First-principles data

Q: What does WC give for monoclinic TaNb3P4 in C2, No. 5?
A: The unit-cell volume is 250.5 Å³, the number of formula units Z is 2 and the volume per atom is 15.66 Å³.

Task: estimate the r2SCAN+D3 result for alpha-beryllium oxide.
Answer: unit-cell volume (Z = 2) 27.08 Å³

Task: estimate the r2SCAN+SOC result for rock-salt tantalum carbide in Fm-3m, No. 225.
Answer: unit-cell volume 88.74 Å³ and number of atoms in the cell 8

Task: estimate the PBE result for HZO (HfZrO4) in R-3m, No. 166.
Answer: unit-cell volume (hexagonal axes, 18 atoms) 200.2 Å³

Task: estimate the r2SCAN+rVV10 result for InAsSe3 in Pnma.
Answer: unit-cell volume 536.6 Å³ and number of formula units Z 4

Q: What does r2SCAN give for tetragonal Fe2B in I4/mcm?
A: The unit-cell volume is 109.8 Å³, the number of atoms in the cell is 12 and the volume per atom is 9.150 Å³.

Q: What does LDA give for CsCl-type LaAg in Pm-3m?
A: The unit-cell volume is 51.01 Å³ and the number of formula units Z is 1.

Task: estimate the GFN1-xTB (tight binding) result for orthorhombic Sn2GeSi in Pmm2, No. 25.
Answer: unit-cell volume 110.5 Å³ and number of formula units Z 1